First-principles data

[HSE06] AgCl6MnSc in P312, #149: cell volume (9 atoms) = 220.6 Å³, volume per atom = 24.51 Å³
[r2SCAN+rVV10] Bi2FeTe5 in P1, #1: cell volume (48 atoms) = 1612 Å³
[PET-MAD-S 1.6 (machine-learned potential)] Cd2Pb2Se5Sn in P-1, #2: cell volume = 528.6 Å³, number of formula units Z = 2
[MACE-MPA-0 (machine-learned potential)] La8O4S5Se3 in P1, #1: cell volume = 469.7 Å³, number of atoms in the cell = 20, volume per atom = 23.49 Å³